Calculated properties

[GGA-PBEsol] Gd4Fe3CoSi4 (I-42m): unit cell volume (Z = 2) = 415.3 Å³
[PET-MAD-S 1.6+D3(BJ) (machine-learned potential)] magnesium oxide (MgO) (Pm-3n): unit cell volume = 171.7 Å³, number of atoms in the cell = 12
[r2SCAN+D3(BJ)] C26H10N4S4 (P-1): unit cell volume = 511.9 Å³, number of atoms in the cell = 44
[r²SCAN] HoCd3Pb (Imma): unit cell volume (Z = 4) = 481.6 Å³
[r²SCAN] Th4GeAs3 (Pm-3m): unit cell volume (Z = 1) = 219.6 Å³, volume per atom = 27.45 Å³
[r²SCAN] zinc telluride (ZnTe) (F-43m): unit cell volume = 228.5 Å³, number of formula units Z = 4
[MACE-MPA-0 (machine-learned potential)] TiRuO4 (Cmmm): unit cell volume (Z = 2) = 131.2 Å³, volume per atom = 10.94 Å³
[LDA] LiLaRhSb (F-43m): unit cell volume (Z = 4) = 304.5 Å³
[PET-OMat-S (machine-learned potential)] Ba2SbVO6 (Pm) (remark: doubtful: it relaxed to a cell whose proportions differ from the given one's by over 8%): unit cell volume (10 atoms) = 183.8 Å³, volume per atom = 18.38 Å³
[GGA-PBEsol] lanthanum indate (LaInO3) (R-3c): unit cell volume (hexagonal axes, Z = 6) = 418.4 Å³
[GGA-PBEsol] zinc-blende ZnS (F-43m): unit cell volume (Z = 4) = 153.8 Å³
[r2SCAN+SOC] SrPd2Ge2 (I4/mmm): unit cell volume = 198.9 Å³, number of formula units Z = 2, volume per atom = 19.89 Å³
[r2SCAN+rVV10] Rb3TlCl4 (Im-3m): unit cell volume (Z = 2) = 459.8 Å³, volume per atom = 28.74 Å³
[r2SCAN+SOC] TiPtZn (P4/nmm): unit cell volume = 93.79 Å³, number of formula units Z = 2
[r²SCAN] V2MnIr2Ru (I4mm) (remark: doubtful: it relaxed to a cell whose proportions differ from the given one's by over 8%): unit cell volume = 332.7 Å³, number of atoms in the cell = 24
[GGA-PBE] Ni2Mn5O12 (P-1): unit cell volume (Z = 1) = 197.0 Å³
[r2SCAN+U] RbFeAs2O7 (P-1): unit cell volume (Z = 2) = 326.7 Å³
[r2SCAN+rVV10] CsLuS2 (P6_3/mmc): unit cell volume (8 atoms) = 217.9 Å³
[GFN1-xTB (tight binding)] Ti5NbC3N3 (P3m1): unit cell volume = 107.7 Å³, number of formula units Z = 1
[r2SCAN+U] CaCrP2O7 (P-1): unit cell volume (Z = 2) = 266.0 Å³, volume per atom = 12.09 Å³
[LDA] TaZrWMo (P4mm): unit cell volume = 67.14 Å³, number of formula units Z = 1
[GGA-PBEsol] CSi3 (P-3m1): unit cell volume = 116.0 Å³, number of formula units Z = 2
[PET-OMat-S (machine-learned potential)] NiCd2Zn3O6 (R3): unit cell volume (hexagonal axes, Z = 3) = 494.2 Å³
[GGA-PBE] CrFe2Al3 (R32): unit cell volume (hexagonal axes) = 463.7 Å³, number of atoms in the cell = 36, volume per atom = 12.88 Å³
[GGA-PBEsol] MgZrNi2 (Fm-3m): unit cell volume (16 atoms) = 235.8 Å³
[HSE] Ti4IrAu (P4/mmm): unit cell volume (6 atoms) = 96.38 Å³
[HSE] LaMo2Si2N (I4/mmm): unit cell volume = 200.5 Å³, number of atoms in the cell = 12
[GGA-PBE] TaNbN2 (P-6m2): unit cell volume = 43.76 Å³, number of atoms in the cell = 4, volume per atom = 10.94 Å³
[r²SCAN] CdHgS2 (P-4m2): unit cell volume = 103.3 Å³, number of formula units Z = 1
[r2SCAN+U] CoGaNbO6 (P2/c): unit cell volume = 763.2 Å³, number of atoms in the cell = 72, volume per atom = 10.60 Å³
[WC] CuIn (R-3m): unit cell volume (hexagonal axes, 6 atoms) = 105.1 Å³, volume per atom = 17.52 Å³
[r²SCAN] Hf6Co5Rh (C2/m): unit cell volume = 384.2 Å³, number of formula units Z = 2